First-principles data

We ran r2SCAN+rVV10 on AgNbS3 in P-1 and found that its electrons per atom (filled shells, Ag 4d) is 9.8, its band centre from the valence band top (filled shells, Ag 4d) is -3.94 eV, its electrons per atom (filled shells, Nb 4d) is 3.9, its electrons per atom (filled shells, S 3p) is 4.5 and its band centre from the valence band top (filled shells, S 3p) is -3.28 eV.

When C at an interstitial site in β-indium monoselenide is calculated with the study of a defect (r2SCAN+rVV10, against HSE06's band edges), the defect's formation energy in mid-gap, under the growth that favours it is 4.62 eV and the interstitial's formation energy in mid-gap, from its element is 4.62 eV.